Formula & Space group & Case & Method & Result \\
\hline
monoclinic HfO2 & P21/c & S on O's site next to Ti on Hf's site & hybrid DFT (HSE06) & transition level above valence band (-1/-2) 5.23 eV; transition level below conduction band (-1/-2) 0.46 eV \\
BaF₆Sn & No. 148 & substitutional nickel impurity at the tin site (NiSn) & hybrid DFT (HSE06) & transition level above valence band (+1/0) 0.02 eV; transition level below conduction band (+1/0) 7.82 eV; transition level above valence band (0/-1) 3.41 eV; transition level below conduction band (0/-1) 4.43 eV; transition level above valence band (-1/-2) 4.42 eV; transition level below conduction band (-1/-2) 3.43 eV \\